Simulation summary

According to DFT (r2SCAN), the dilute limit of Cu doping in Fe4Co3 (space group R-3m) has a solution energy of Cu relative to its pure element of 0.22 eV, a Cu solution enthalpy at saturation of 0.22 eV, a V(cell with one Cu solute) − V(pristine cell) of 0.0 Å3 and a heat of solution at saturation minus that from the element of 0.00 eV.